Rb<sub>2</sub>CoSe<sub>2</sub> (Ibam) | HSE06 | computed minimum direct energy gap: 3.44 eV
KInGa<sub>2</sub>Br<sub>8</sub> (P-3) | HSE06 | computed minimum direct energy gap: 3.60 eV | computed fundamental gap including spin–orbit effects: 3.57 eV
LiGdW<sub>2</sub>O<sub>8</sub> (P2/c) | HSE06 | computed minimum direct energy gap: 5.20 eV | computed fundamental gap including spin–orbit effects: 5.11 eV
Ag<sub>4</sub>Ni<sub>3</sub>Sb<sub>2</sub>O<sub>10</sub> (C2/m) | HSE06 | computed minimum direct energy gap: 2.04 eV | computed fundamental gap including spin–orbit effects: 2.03 eV
AmCl<sub>3</sub> (P6<sub>3</sub>/m) | HSE06 | computed minimum direct energy gap: 2.70 eV
Mg<sub>2</sub>Cd<sub>2</sub>TeSe<sub>3</sub> (C2) | HSE06 | computed minimum direct energy gap: 2.34 eV
C<sub>10</sub>H<sub>11</sub>FeN<sub>4</sub>O<sub>3</sub>S (P-1) | r2SCAN+rVV10 | computed minimum direct energy gap: 2.08 eV
K3Ca2USe6 (C2/m) | HSE06 | computed minimum direct energy gap: 2.48 eV
KGaGe (P-6m2) | HSE06 | computed minimum direct energy gap: 0.96 eV | computed fundamental gap including spin–orbit effects: 0.39 eV
Bi<sub>2</sub>HgO<sub>4</sub> (C2/m) | HSE06 | computed minimum direct energy gap: 3.39 eV | computed fundamental gap including spin–orbit effects: 2.82 eV | computed SOC-corrected minimum direct gap: 3.21 eV
Ga<sub>3</sub>AlSb<sub>4</sub> (P-43m) | HSE06 | computed minimum direct energy gap: 1.03 eV | computed fundamental gap including spin–orbit effects: 0.79 eV | crystal density: 5.17 g/cm3 | energy above the convex hull of competing phases: 3 meV/atom
CsFeAlH<sub>6</sub> (P312) | HSE06 | computed minimum direct energy gap: 3.17 eV | computed fundamental gap including spin–orbit effects: 2.94 eV
HgBeSe<sub>2</sub> (P-4m2) | r2SCAN+rVV10 | computed minimum direct energy gap: 0.97 eV
V<sub>3</sub>SbO<sub>9</sub> (Cc) | HSE06 | computed minimum direct energy gap: 3.02 eV | computed fundamental gap including spin–orbit effects: 2.99 eV | computed SOC-corrected minimum direct gap: 3.02 eV
NiIBr (P6<sub>3</sub>mc) | HSE06 | computed minimum direct energy gap: 2.67 eV | computed fundamental gap including spin–orbit effects: 1.99 eV
Cu<sub>4</sub>CoGe<sub>2</sub>S<sub>7</sub> (C2) | HSE06 | computed minimum direct energy gap: 1.76 eV